First-principles data

Calculations on Mg2Ge(111) on a Si(111) substrate with r²SCAN+rVV10 yield a shortest distance across the interface of 2.59 Å.
With r²SCAN+rVV10, we obtain for P21/c MoO2(10-1) on F-43m BeTe(110) a shortest distance across the interface of 1.52 Å and an interfacial dipole energy of -0.348 eV.
With r²SCAN+rVV10, we obtain for Cmcm HfGe2(010) on C2/c BiVO4(010) a shortest distance across the interface of 2.03 Å.
Calculations on I4/mmm NbGa3(101) on Pnma GeSe(100) with r²SCAN+rVV10 yield a shortest distance across the interface of 2.54 Å and an interfacial dipole energy of 0.39 eV.
With r²SCAN+rVV10, we obtain for Im-3m Cr(100) on I-42d CuInTe2(001) a shortest distance across the interface of 2.55 Å and an interfacial dipole energy of -1.24 eV.
Calculations on YbSi2(11-20) on a La2O2S(0001) substrate with r²SCAN+rVV10 yield a shortest distance across the interface of 1.85 Å and an interfacial dipole energy of 1.37 eV.
Calculations on Zr(0001) on a Lu2O3(110) substrate with r²SCAN+rVV10 yield a shortest distance across the interface of 2.08 Å and an interfacial dipole energy of 2.90 eV.
With r²SCAN+rVV10, we obtain for Pt(100) on a CaS(100) substrate a shortest distance across the interface of 2.38 Å and an interfacial dipole energy of 2.45 eV.
Calculations on ScPt3(100) on a RbBr(100) substrate, coincidence cell 3 with r²SCAN+rVV10 yield a shortest distance across the interface of 2.89 Å and an interfacial dipole energy of 1.85 eV.
Calculations on I41/amd YSi2(001) on P21/m ZrSe3(001) with r²SCAN+rVV10 yield a shortest distance across the interface of 2.41 Å and an interfacial dipole energy of -0.40 eV.
With r²SCAN+rVV10, we obtain for R-3m RbDyO2(0001) on Fd-3m Si(111), fit 2 a shortest distance across the interface of 3.88 Å.
Calculations on Pm-3m MgAu(110) on R-3m YOF(0001) with r²SCAN+rVV10 yield a shortest distance across the interface of 2.08 Å and an interfacial dipole energy of 1.31 eV.
With r²SCAN+rVV10, we obtain for SrTe(100) on an Ag2O(100) substrate a shortest distance across the interface of 2.40 Å and an interfacial dipole energy of -0.0226 eV.
Calculations on YGe3(010) on a Ni(100) substrate with r²SCAN+rVV10 yield a shortest distance across the interface of 2.32 Å.
Calculations on Cmcm Pd3S(001) on Imma MgB7(011) with r²SCAN+rVV10 yield a shortest distance across the interface of 2.10 Å and an interfacial dipole energy of -0.261 eV.
Calculations on Im-3m K(110) on R3m MoS2(0001) with r²SCAN+rVV10 yield a shortest distance across the interface of 3.05 Å and an interfacial dipole energy of -2.30 eV.
Calculations on TaAs2(20-1) on a MgGeAs2(110) substrate with r²SCAN+rVV10 yield a shortest distance across the interface of 2.50 Å and an interfacial dipole energy of 0.58 eV.
Calculations on R-3m Sb(0001) on I4/mmm Bi2O2Se(103) with r²SCAN+rVV10 yield a shortest distance across the interface of 3.16 Å and an interfacial dipole energy of -0.00723 eV.
With r²SCAN+rVV10, we obtain for SrGa4(112) on a GdInO3(10-10) substrate a shortest distance across the interface of 1.99 Å and an interfacial dipole energy of 0.65 eV.
With r²SCAN+rVV10, we obtain for Pm-3m YMg(110) on R-3m Bi2Te3(0001) a shortest distance across the interface of 2.72 Å.
Calculations on P42/mnm MoO2(101) on R-3m Sr3V2O8(01-12), fit 3 with r²SCAN+rVV10 yield a shortest distance across the interface of 1.93 Å and an interfacial dipole energy of 0.449 eV.
With r²SCAN+rVV10, we obtain for PtSn(10-10) on a LiCoO2(10-14) substrate a shortest distance across the interface of 2.12 Å and an interfacial dipole energy of 0.295 eV.
With r²SCAN+rVV10, we obtain for CaTe(100) on a SiO2(001) [P41212] substrate a shortest distance across the interface of 2.23 Å.
Calculations on Pr(0001) on a CaIr2P2(0001) substrate with r²SCAN+rVV10 yield a shortest distance across the interface of 2.76 Å and an interfacial dipole energy of -0.953 eV.
With r²SCAN+rVV10, we obtain for MgB2(0001) on a ZnGeN2(100) substrate a shortest distance across the interface of 1.59 Å and an interfacial dipole energy of 1.65 eV.
Calculations on Y2BiO2(001) on a Pb2ZrTiO6(100) [perovskite (110)] substrate with r²SCAN+rVV10 yield a shortest distance across the interface of 2.09 Å and an interfacial dipole energy of 0.790 eV.
Calculations on Au(111) on a SbI3(0001) substrate with r²SCAN+rVV10 yield a shortest distance across the interface of 3.18 Å and an interfacial dipole energy of 0.729 eV.
Calculations on YAg(100) on a CoAl2O4(100) substrate with r²SCAN+rVV10 yield a shortest distance across the interface of 2.09 Å and an interfacial dipole energy of -2.19 eV.
Calculations on ZrIr3(110) on a Li3Sb(110) substrate with r²SCAN+rVV10 yield a shortest distance across the interface of 2.48 Å and an interfacial dipole energy of 0.656 eV.
Calculations on SrTiO3(100) on a SrBi2Ta2O9(100) substrate with r²SCAN+rVV10 yield a shortest distance across the interface of 1.94 Å and an interfacial dipole energy of -1.34 eV.
Calculations on SiO2(100) [I-42d] on a BaSnF6(01-12) substrate with r²SCAN+rVV10 yield a shortest distance across the interface of 1.60 Å.
Calculations on TaN(10-10) [P-6m2] on a Ba2BiSbO6(01-12) substrate, coincidence cell 3 with r²SCAN+rVV10 yield a shortest distance across the interface of 1.95 Å.